Calculated properties

Pt₂GeO₆ (space group C2/m)
functional: G0W0+BSE
spectral position of the lowest-energy bright exciton: 3.661 eV
refractive index at λ = 589 nm from the Bethe–Salpeter equation: 2.430

IrCdNaH₆ (space group F4̄3m)
functional: HSE06+BSE
spectral position of the lowest-energy bright exciton: 4.543 eV
refractive index at λ = 589 nm from the Bethe–Salpeter equation: 2.409

PtCsO₆I (space group P312)
functional: G0W0+BSE
spectral position of the lowest-energy bright exciton: 3.320 eV

PtRbCsH₄ (space group I4̄m2)
functional: HSE06+BSE
spectral position of the lowest-energy bright exciton: 2.310 eV

C₄Cl₃CoO₄Si (space group R3), +0.75% uniaxial strain along [11-20]
functional: HSE06+BSE
spectral position of the lowest-energy bright exciton: 3.096 eV
refractive index at λ = 589 nm from the Bethe–Salpeter equation: 1.793

IrMgKCl₆ (space group P312), on the lattice of RbMgIrCl6
functional: HSE06+BSE
spectral position of the lowest-energy bright exciton: 3.074 eV